Computed values

crystal & symmetry & method & remark & result \\
\hline
TiBi2SrO6 & R3, No. 146 & MACE-MPA-0 (machine-learned potential) & - & conventional cell volume (hexagonal axes) 465.3 Å³; number of atoms in the cell 30 \\
TiCuTlTe3 & P2_1/m, No. 11 & r²SCAN+rVV10 & - & unit cell volume (Z = 2) 324.1 Å³; volume per atom 27.01 Å³ \\
HInO2 & Pmn2_1, No. 31 & SevenNet-l3i5 (machine-learned potential) & - & unit cell volume (8 atoms) 83.28 Å³ \\
V3BiO9 & P2_1, No. 4 & r2SCAN & - & volume of the conventional unit cell 414.7 Å³; number of formula units Z 2 \\
Al3Co2Nb & P4/mmm, No. 123 & PBEsol & - & cell volume V 77.48 Å³; number of atoms in the cell 6 \\
MgLaCuP2 & P3m1 & PBEsol & - & unit-cell volume (Z = 1) 99.88 Å³ \\
InGeSbTe3 & P3m1, No. 156 & r2SCAN & - & unit cell volume 182.8 Å³; number of atoms in the cell 6; volume per atom 30.47 Å³ \\
Al9Fe4ErSi6 & P4_2/nmc, No. 137 & r2SCAN & - & cell volume 1109 Å³; number of atoms in the cell 80 \\
Sc3SbTe2 & Immm, No. 71 & r²SCAN+rVV10 & - & conventional cell volume 302.3 Å³; number of atoms in the cell 12 \\
He & P6_3/mmc, No. 194 & r²SCAN+D4 & doubtful: the cell may not be fully relaxed & cell volume V 37.06 Å³; number of atoms in the cell 2 \\
Al3Ga2Ta & P-4m2, No. 115 & PET-OMat-S (machine-learned potential) & - & cell volume 103.1 Å³; number of formula units Z 1 \\
2H-SiGe & - & PBE & - & volume of the conventional unit cell 87.57 Å³; number of formula units Z 2 \\
Mn3K2Rb2O6 & C2/m, No. 12 & PBE+U & - & volume of the unit cell (Z = 2) 527.8 Å³ \\
bcc Au & - & PBEsol & doubtful & cell volume V 34.61 Å³; number of atoms in the cell 2 \\
Hf2Mn3Al & R-3m & r2SCAN & - & cell volume V (hexagonal axes) 293.2 Å³; number of atoms in the cell 18; volume per atom 16.29 Å³ \\
SnCu2BeTe4 & I-42m, No. 121 & HSE06 & - & unit-cell volume 433.7 Å³; number of formula units Z 2; volume per atom 27.10 Å³ \\